Computed values

Q: What does hybrid DFT (HSE06) give for RhPt5 (space group C2/m)?
A: The frequency of the lowest Γ-point optical mode (negative values denote imaginary frequencies) is 59.56 1/cm.

Task: estimate the r2SCAN+rVV10 result for Ge2Bi2S2Te3 (space group R3m).
Answer: frequency of the lowest Γ-point optical mode (negative values denote imaginary frequencies) 30.03 1/cm

Q: What does DFT (r2SCAN) give for BaCaNi (space group P2_1/m) (-2% strain applied along the [100] axis)?
A: The frequency of the lowest Γ-point optical mode (negative values denote imaginary frequencies) is 46.52 1/cm.

Task: estimate the DFT (r2SCAN) result for Sr2OsO6 (space group P-3).
Answer: frequency of the lowest Γ-point optical mode (negative values denote imaginary frequencies) 82.38 1/cm

Task: estimate the HSE12 result for Rb2MnF4 (space group I4/mmm) (remark: not the ground state).
Answer: frequency of the lowest Γ-point optical mode (negative values denote imaginary frequencies) 68.49 1/cm

Task: estimate the DFT (PBEsol) result for ordered Sc0.25Ga0.5Al0.25N (space group Cmmm).
Answer: frequency of the lowest Γ-point optical mode (negative values denote imaginary frequencies) 141.9 1/cm

Q: What does PET-OMat-S (machine-learned potential) give for BaAgSi (space group P6_3/mmc)?
A: The frequency of the lowest Γ-point optical mode (negative values denote imaginary frequencies) is 53.69 1/cm.

Task: estimate the PET-MAD-S 1.6 (machine-learned potential) result for Nb2Ni3RhAl6 (space group I4mm).
Answer: frequency of the lowest Γ-point optical mode (negative values denote imaginary frequencies) 125.8 1/cm

Task: estimate the DFT (PBEsol) result for Sr2PtZn (space group R3m).
Answer: frequency of the lowest Γ-point optical mode (negative values denote imaginary frequencies) 76.46 1/cm

Q: What does DFT (PBEsol) give for K3Ag3P2 (space group R-3m)?
A: The frequency of the lowest Γ-point optical mode (negative values denote imaginary frequencies) is 65.87 1/cm.

Task: estimate the rVV10 result for AsOF (space group P-1) (4 GPa).
Answer: frequency of the lowest Γ-point optical mode (negative values denote imaginary frequencies) -254.9 1/cm

Q: What does r2SCAN+D3(BJ) give for zirconium triselenide (space group P2_1/m) (+2% strain applied along the [010] axis)?
A: The frequency of the lowest Γ-point optical mode (negative values denote imaginary frequencies) is 46.88 1/cm.